First-principles data

rutile FeF2 was studied in PBE0, where its spin contribution to the Fe magnetic moment equals 3.45 μ_B. In experiments on it, the ordered moment is 4 μB (for Fe, 23 K).